{"compound": "YNi₃As₂", "space_group": "No. 164", "method": "DFT (r2SCAN)", "reflectance (450 nm) [%]": 39, "reflectance (550 nm) [%]": 40, "reflectance (633 nm) [%]": 44, "reflectance (650 nm) [%]": 43}
{"compound": "NiCoTe₄", "space_group": "No. 12", "method": "r2SCAN+rVV10", "reflectance (450 nm) [%]": 53, "reflectance (550 nm) [%]": 56, "reflectance (633 nm) [%]": 58, "reflectance (650 nm) [%]": 59}
{"compound": "NaPbBi", "space_group": "No. 36", "method": "r2SCAN+rVV10", "reflectance (450 nm) [%]": 62, "reflectance (550 nm) [%]": 56, "reflectance (633 nm) [%]": 53, "reflectance (650 nm) [%]": 53}
{"compound": "Ba2InGa", "space_group": "Amm2", "method": "DFT (r2SCAN)", "reflectance (450 nm) [%]": 43, "reflectance (550 nm) [%]": 46, "reflectance (633 nm) [%]": 47, "reflectance (650 nm) [%]": 48}